DFT results

Cu<sub>2</sub>O<sub>9</sub>P<sub>3</sub> (C2/m) was studied in r2SCAN+U, where its N_3d(E<sub>F</sub>) of Cu in states/(eV·Cu atom) equals 1.61, its N_3p(E<sub>F</sub>) of P in states/(eV·P atom) equals 0.014 and its N_2p(E<sub>F</sub>) of O in states/(eV·O atom) equals 0.055.
Within RPBE, GaNi<sub>2</sub>V (Fm-3m) is found to have a total magnetic moment per atom of 0.00 μB/atom.
BaTiNiP2 (I-4m2) was studied in DFT-HSE06, where its computed minimum direct band gap equals 0.38 eV, its computed SOC-corrected band gap equals 0.30 eV and its computed minimum vertical band gap in the presence of SOC equals 0.35 eV.
Within DFT-r2SCAN, Ag<sub>4</sub>Cu<sub>2</sub>La<sub>3</sub> (C2/m) is found to have an electronic DOS at the Fermi energy of 0.66 per eV per atom.
Within DFT-r2SCAN, the (10-14) surface of CaAs2O6 (P63/mcm) is found to have a surface ionisation energy of 7.44 eV.
CaF<sub>6</sub>Sn (R-3) was studied in DFT-r2SCAN, where its ⟨q<sub>Bader</sub>⟩(Ca) equals 1.73 e, its ⟨q<sub>Bader</sub>⟩(Sn) equals 2.87 e and its ⟨q<sub>Bader</sub>⟩(F) equals -0.77 e.
Ba<sub>3</sub>GeO (I4/mcm) was studied in r2SCAN+rVV10, where its distance between the nearest barium and oxygen atoms equals 2.69 Å and its distance between the nearest barium and germanium atoms equals 3.42 Å.
Within MGGAC, an In<sub>4</sub>RhSc<sub>5</sub>(101) slab (P4/mmm) (film thickness 12.5 Å) is found to have a DOS within ~0.2 eV of E<sub>F</sub> of 0.558 states/eV per atom and a maximum local spin moment of 0.286 μB.
Within DFT-r2SCAN, AuGa<sub>4</sub>La<sub>2</sub>Pt<sub>3</sub> (P-4m2) (remark: metallic, and in good metals electrons carry most of the heat) is found to have a B/G of 6.50, a longitudinal sound velocity of 3.62 km s⁻¹, a shear-wave speed c<sub>s</sub> of 1.29 km s⁻¹, an average sound velocity of 1.47 km s⁻¹, a Debye temperature T<sub>D</sub> of 161 K and a minimal lattice thermal conductivity (k<sub>min</sub>) of 0.47 W/(m K).
Within DFT-PBEsol, BeSeTe<sub>3</sub>Zn<sub>3</sub> (Amm2) is found to have an average volume per atom of 25.0 Å³/atom.
Within HSEsol, B<sub>4</sub>Nb<sub>2</sub>V (Immm) is found to have a DOS within ~0.2 eV of E<sub>F</sub> of 0.276 states/eV per atom.
a Ge<sub>2</sub>Mo<sub>3</sub>SiTi<sub>3</sub>(10-10) slab (P-62m) (film thickness 12.0 Å) was studied in DFT-HSE06, where its computed band gap E<sub>g</sub> equals 0.00 eV.